{"formula": "Ru2PtNi", "sg": "P4mm, No. 99", "xc": "MACE-MPA-0 (machine-learned potential)", "lowest optical phonon at the zone centre (negative if imaginary) [cm⁻¹]": 92.47}
{"formula": "NbMo3B4", "sg": "Amm2, No. 38", "xc": "r2SCAN", "shear modulus [GPa]": 204, "Young's modulus [GPa]": 501, "Poisson ratio": 0.23, "density [g/cm³]": 8.34, "hydrostatic bulk modulus [GPa]": 310, "universal anisotropy index": 0.12}
{"formula": "ScRu6Al5", "sg": "Immm", "xc": "r2SCAN", "shear modulus [GPa]": 98.7, "Young's modulus [GPa]": 255, "Poisson ratio": 0.29, "density [g/cm³]": 7.89, "hydrostatic bulk modulus [GPa]": 205, "universal anisotropy index": 0.12}
{"formula": "ordered Ba0.5Sr0.5As2", "sg": "Pm, No. 6", "xc": "r2SCAN+rVV10", "calculated band gap [eV]": 0.0}
{"formula": "LaRh2In5", "sg": "Immm", "xc": "r2SCAN", "unscreened plasma energy of free electrons [eV]": 4.26, "least unscreened plasma energy over polarisations [eV]": 3.54, "lowest plasmon [eV]": 12.07, "plasmonic quality −ε1/ε2 at 633 nm": 0.22, "sunlight absorbed by an opaque piece [%]": 41, "daylight through a 10 nm film [%]": 29}
{"formula": "Cu6SnWSe8", "sg": "F-43m, No. 216", "case": "W_Sn defect", "xc": "r2SCAN with HSE06 band edges", "remark": "further charges may be stable", "zero phonon line (hole capture at charge +1) [eV]": 0.54, "relaxation energy (hole capture at charge +1) [eV]": 0.13, "mean phonon energy (hole capture at charge +1) [meV]": 21, "lower bound on the Huang Rhys factor (hole capture at charge +1)": 6.4, "classical barrier to nonradiative capture (hole capture at charge +1) [eV]": 0.32, "emission peak if radiative (hole capture at charge +1) [eV]": 0.41}
{"formula": "InGaAlSb3", "sg": "Imm2, No. 44", "case": "Sn_In defect, growth conditions giving the lowest defect formation energy", "xc": "r2SCAN+rVV10 with HSE06 band edges", "formation energy with Fermi level at valence band top (charge +1) [eV]": -0.18, "formation energy with Fermi level at valence band top (charge 0) [eV]": 0.76, "formation energy with Fermi level at valence band top (charge -1) [eV]": 2.06}
{"formula": "Y3FeZn2", "sg": "P4/mmm, No. 123", "xc": "HSE06", "remark": "doubtful: the cell isn't fully relaxed; without LO-TO splitting", "highest zone-center phonon frequency [cm⁻¹]": 183}
{"formula": "La8Bi3SbTe4", "sg": "R-3m, No. 166", "xc": "r2SCAN+rVV10", "states at Fermi level with spin-orbit coupling [per eV per atom]": 0.46}
{"formula": "NaTlTiO3", "sg": "C2/c, No. 15", "xc": "r2SCAN", "energy above hull [meV/atom]": 19, "cohesive energy [eV/atom]": 5.08, "density [g/cm³]": 6.06, "formation energy with spin-orbit coupling [eV/atom]": -2.323}
{"formula": "Ca4Al2Si2O11", "sg": "C2, No. 5", "xc": "r2SCAN", "static dielectric constant": 16}
{"formula": "tetragonal PbTiO3", "sg": "P4mm, No. 99", "case": "under biaxial strain of +1% in the (110) plane", "xc": "evGW0@r2SCAN", "calculated band gap [eV]": 3.5}
{"formula": "Y7Co6Al7", "sg": "P4/mbm, No. 127", "xc": "r2SCAN", "electrons per atom (filled shells, Y 4d)": 2.2, "band centre from the Fermi level (filled shells, Y 4d) [eV]": -2.08, "electrons per atom (filled shells, Co 3d)": 7.9, "band centre from the Fermi level (filled shells, Co 3d) [eV]": -1.69, "electrons per atom (filled shells, Al 3p)": 2.3, "band centre from the Fermi level (filled shells, Al 3p) [eV]": -2.50}
{"formula": "VCrAl", "sg": "I4mm, No. 107", "xc": "r2SCAN", "Curie temperature [K]": 1940, "mean field temperature [K]": 2930, "Curie Weiss temperature [K]": -4700, "magnon bandwidth [meV]": 862}
{"formula": "MgLaNi2As2", "sg": "P-3m1, No. 164", "case": "(10-10) facet, t_film = 10.7 Å", "xc": "r2SCAN", "work function [eV]": 4.5}
{"formula": "Fe2CuAl2", "sg": "R-3m", "xc": "r2SCAN", "net magnetic moment [μB per atom]": 0.0}
{"formula": "NaLiSc2Se4", "sg": "I-4", "xc": "PBEsol", "lowest optical phonon at the zone centre (negative if imaginary) [cm⁻¹]": 56.57, "mean electronic relative permittivity": 4.920, "long-wavelength refractive index (mean over directions)": 2.218, "birefringence (extraordinary less ordinary index)": 0.035}
{"formula": "K2Y4Sn2S11", "sg": "P4/ncc", "xc": "r2SCAN+rVV10", "electron mass (in the ab plane) [m_e]": 0.33}
{"formula": "BaLaCuO2(BO3)", "sg": "P4bm, No. 100", "xc": "r2SCAN", "electron mass (in the ab plane) [m_e]": 0.67, "electron mass (along c) [m_e]": 48}
{"formula": "Ba2IrZnO6", "sg": "Fm-3m, No. 225", "case": "under biaxial strain of -1% in the (001) plane", "xc": "r2SCAN", "remark": "not the ground state", "volume [Å³ per atom]": 13}
{"formula": "Ti3GeC2", "sg": "P63/mmc, No. 194", "xc": "rev-vdW-DF2", "remark": "the same as without the splitting, since it is a metal in rev-vdW-DF2", "highest phonon at Γ with LO-TO splitting [cm⁻¹]": 667}
{"formula": "CsPb2BiBr8", "sg": "P2/m", "xc": "r2SCAN+rVV10", "energy above hull [meV/atom]": 91, "cohesive energy [eV/atom]": 2.86, "density [g/cm³]": 5.04, "formation energy with spin-orbit coupling [eV/atom]": -1.004}
{"formula": "monazite-type YPO4", "case": "mobile electrons", "xc": "r2SCAN + spin-orbit coupling", "Seebeck coefficient at 300 K (doping 1e+18 per cm³) [μV/K]": -599, "Seebeck coefficient at 300 K (doping 1e+19 per cm³) [μV/K]": -402, "Seebeck coefficient at 300 K (doping 1e+20 per cm³) [μV/K]": -221, "Seebeck coefficient at 300 K (doping 1e+21 per cm³) [μV/K]": -96}
{"formula": "La2Ti4O11", "sg": "C2/c, No. 15", "xc": "r2SCAN", "highest polar longitudinal frequency [cm-1]": 830}